Calculated properties

1. Mg1 Pd1 Pt1 Ti1 [F-43m, cubic]: DFT (r2SCAN) volume per atom 15.6 A^3/atom
2. amorphous Si–B–O–N (21.7 at.% Si, 16.4 at.% B, 49.5 at.% O and 12.4 at.% N): r²SCAN+rVV10 (remark: a learned potential made the glass) mass per unit volume 2.244 g/cm3, Young's modulus 72.7 GPa, average cation coordination 3.53, bond length averaged over all bonds 1.557 Å, energy of formation from the elements -2.38 eV atom⁻¹
3. MnP-type palladium monogermanide: DFT (r2SCAN) compressive thermal stress along a per unit temperature rise in a fixed cell at 300 K 5.1 MPa/K, temperature derivative of thermal pressure in the b direction at 300 K 4.3 MPa/K, temperature derivative of thermal pressure in the c direction at 300 K 5.6 MPa/K
4. Hf0.5Ti0.5O1.45N0.36/GaN gate stack: r²SCAN with hybrid band edges (remark: a learned potential made the glass) valence band offset (VBO, barrier for holes from GaN into Hf0.5Ti0.5O1.45N0.36) 0.034 eV
5. chalcopyrite copper indium telluride, +3.6% shear strain between [110] and [001]: DFT (PBEsol) lowest zone-centre optic mode frequency (negative when imaginary) 47.92 cm⁻¹
6. film of NbB2 on AlGaAs2 (001): DFT (r2SCAN) interface energy per unit area 1.43 J/m^2
7. Al2 Co3 Ge2 [Immm, orthorhombic], +1% biaxial strain in the (100) plane: DFT (r2SCAN) lowest zone-centre optic mode frequency (negative when imaginary) 105.5 cm⁻¹
8. Cd1 Cl3 F1 Rb2 [Immm, orthorhombic]: r²SCAN+rVV10 shifted to the HSE06 gap direct absorption onset at α = 1 μm⁻¹ 5.54 eV, theoretical onset energy in excess of the band gap Eg 0.55 eV, direct absorption onset at α = 10 μm⁻¹ 6.20 eV, absorption coefficient at 589 nm from direct transitions 0.00 per μm, photovoltaic efficiency limit of a 0.5 μm film from direct optical transitions 0.0 %